La₂CBr₂ (P3̄m1, #164) / r2SCAN+rVV10 / calculated minimum direct band gap 0.58 eV